Computed values

Within r2SCAN+SOC, In₂SiTe₆ in C2/c (remark: The undoped crystal's own electrons and holes change the coefficient by 10 μV/K or more up to 10¹⁹ per cm³ at 900 K, and the second set's often at heavier doping and lower temperature too. Those values, of which some even have their sign reversed, hang on the gap, and on giving electrons and holes the same relaxation time. r2SCAN usually makes a gap too narrow. HSE06 gives these bands a gap of 1.22 eV) is found to have an intrinsic carrier concentration n_i at T = 600 K of 4.6e+16 cm^-3 and an intrinsic carrier concentration n_i at T = 900 K of 1.6e+18 cm^-3.